Computed values

compound  symmetry  theory  remark  result
TiMoN  I4₁md  DFT (PBEsol)  -  cell volume (12 atoms) 141.9 Å³; volume per atom 11.82 Å³
NiS (nickel sulphide)  Fm3̄m  DFT (r2SCAN)  -  unit cell volume (8 atoms) 104.3 Å³
YbHg  Pm3̄m  DFT (r2SCAN)  -  unit-cell volume (2 atoms) 50.74 Å³; volume per atom 25.37 Å³
CuMnO₃F  Imma  DFT (r2SCAN)  -  unit cell volume 227.8 Å³; number of formula units Z 4; volume per atom 9.490 Å³
Hf₂SiN  P6₃/mmc  BEEF-vdW  -  cell volume 119.1 Å³; number of formula units Z 2
Na₂MoO₂Se₂  C2/c  hybrid DFT (HSE06)  doubtful: it relaxed to a cell whose proportions differ from the given one's by over 8%  unit cell volume 667.4 Å³; number of atoms in the cell 28
Pt₂B  P6₃/mmc  DFT-LDA  -  cell volume (6 atoms) 74.34 Å³
Ba₃PbF₈  Pm3̄m  DFT (PBEsol)  doubtful  unit-cell volume (12 atoms) 223.7 Å³
LaCoIn2Bi  P4/mmm  DFT (PBEsol)  -  unit cell volume 124.1 Å³; number of formula units Z 1; volume per atom 24.81 Å³
Ta6W5Ru  Immm  DFT (PBEsol)  -  conventional cell volume (Z = 2) 392.0 Å³
inverse spinel cobalt gallate  Imma  DFT (PBE)  -  unit-cell volume (28 atoms) 297.4 Å³
Bi2SeS2  R3m  r2SCAN+rVV10  -  cell volume (hexagonal axes, 15 atoms) 406.1 Å³; volume per atom 27.07 Å³
B1 magnesium monoxide  -  DFT-LDA  -  cell volume (Z = 4) 73.80 Å³
Ti₂Co₃IrPt₂  C2/m  MACE-MPA-0 (machine-learned potential)  -  unit cell volume (16 atoms) 217.9 Å³
RuCoNi  Pmm2  DFT (PBEsol)  -  unit cell volume (Z = 2) 68.89 Å³; volume per atom 11.48 Å³
α-NbPd₃  -  DFT (PBEsol)  -  unit cell volume (Z = 2) 119.7 Å³; volume per atom 14.97 Å³